Calculated properties

r2SCAN with spin–orbit coupling predicts that Sr2VO4Cl in Pbcm has a VB spin splitting of 0.00 meV, a VB spin-splitting coefficient α of 0.00 eV Å, a conduction-band spin splitting of 0.00 meV and a spin-splitting parameter α of the conduction band of 0.00 eV Å.
r2SCAN with spin–orbit coupling gives BaHgS2 in Pmc21 a VB spin splitting of 8 meV and a conduction-band spin splitting of 0.00 meV.